Calculated properties

Q: What does MGGAC give for Ni10PtFe (C2/m) (-0.8% axial strain in the [010] direction)?
A: The calculated bandgap is 0.00 eV.

Q: What does r2SCANh give for TiCu4S4 (I-42m)?
A: The calculated bandgap is 2.24 eV.